Computed values

- ZrRuGa5 (P4/mmm): r²SCAN energy above hull 32 meV/atom, cohesive energy 4.21 eV/atom, states at Fermi level 0.33 per eV per atom, unenhanced Sommerfeld coefficient 5.46 mJ/(mol K²), density 7.61 g/cm³
- AlAgGeTe₄ (I4̄): r2SCAN+rVV10 isochoric heat capacity (50 K) 79.8 J/(mol K), isochoric heat capacity (100 K) 126.0 J/(mol K), isochoric heat capacity (200 K) 157.5 J/(mol K), isochoric heat capacity (298 K) 166.6 J/(mol K), isochoric heat capacity (600 K) 172.2 J/(mol K), isochoric heat capacity (1000 K) 173.6 J/(mol K)
- Ga₄Ag₃PdBa₂ (P4̄m2): PBEsol+DMFT electronic heat capacity coefficient γ 12.94 mJ/(mol K²)
- Mn₅Si (P4/mmm): PBEsol+DMFT electronic heat capacity coefficient γ 54.720 mJ/(mol K²)